When SnGePb (P3m1, #156) is calculated with r2SCAN, the conventional cell volume (Z = 4) is 394.5 Å³ and the volume per atom is 32.88 Å³.

When ordered Ga0.5Sc0.5N (P-3m1, #164) is calculated with PET-OMAD-S (machine-learned potential), the conventional cell volume (12 atoms) is 123.4 Å³.

When SrNbPS6 (P312) is calculated with LDA, the conventional cell volume is 198.8 Å³ and the number of atoms in the cell is 9.

When Nb2CSn MAX phase is calculated with PET-OMAD-S (machine-learned potential), the conventional cell volume (8 atoms) is 124.4 Å³.

We ran PBEsol on Al2F3 (C2/m, #12) (remark: doubtful: two programs disagree under PBEsol) and found that its conventional cell volume (Z = 4) is 343.9 Å³ and its volume per atom is 17.20 Å³.

When Si3GeC2 (P2_1, #4) is calculated with SevenNet-l3i5 (machine-learned potential), the conventional cell volume is 175.1 Å³ and the number of formula units Z is 2.

We ran SevenNet-l3i5 (machine-learned potential) on Ga5N2PSb2 (Cm, #8) and found that its conventional cell volume (20 atoms) is 385.0 Å³ and its volume per atom is 19.25 Å³.

We ran r2SCAN on KSb3Te2 (P-3m1, #164) and found that its conventional cell volume (Z = 1) is 202.3 Å³ and its volume per atom is 33.72 Å³.

When HgZn5Te6 (Cm) is calculated with PET-MAD-S 1.6+D3(BJ) (machine-learned potential), the conventional cell volume is 695.7 Å³ and the number of atoms in the cell is 24.

When In2GaP2As (P3m1) is calculated with MACE-MPA-0 (machine-learned potential), the conventional cell volume is 154.4 Å³ and the number of formula units Z is 1.

When ordered Zr0.5Ti0.5AuIn2 (Cmmm, #65) is calculated with r2SCAN, the conventional cell volume (16 atoms) is 318.6 Å³ and the volume per atom is 19.92 Å³.

When PdNi3Ge2Si2 (Pm, #6) is calculated with PBE, the conventional cell volume (Z = 1) is 109.9 Å³ and the volume per atom is 13.73 Å³.

When Tc3NiPd2 (P2_1/m, #11) is calculated with r2SCAN, the conventional cell volume is 165.0 Å³ and the number of atoms in the cell is 12.

We ran r²SCAN+rVV10 on Cs2SiTe3 (C2/m, #12) and found that its conventional cell volume (Z = 4) is 1092 Å³.

We ran r2SCAN on Ni4SeS3 (P-6m2) and found that its conventional cell volume is 116.6 Å³ and its number of formula units Z is 1.

When La2Zn4ThO4S5 (I-4m2, #119) is calculated with r2SCAN, the conventional cell volume (Z = 2) is 632.6 Å³.